DFT results

Within r2SCAN+rVV10, Hg3Te2S (space group Cmc21) is found to have a formation energy from the elements of -0.2 eV per atom.
KNaPtF₆ (potassium sodium platinum fluoride) (space group P312, trigonal) was studied in r²SCAN, where its VB1–VB2 splitting equals 0.00 eV.
Sc₆Si₂TeSe₃ (space group C2/m, monoclinic) was studied in r²SCAN, where its ε′(633 nm) equals 3.2 and its optical dielectric constant (imaginary part, 633 nm) equals 12.
TiN (titanium nitride) was studied in HSE06, where its electronic density of states near the Fermi level (within about 0.4 eV) equals 0.308 states/eV per atom.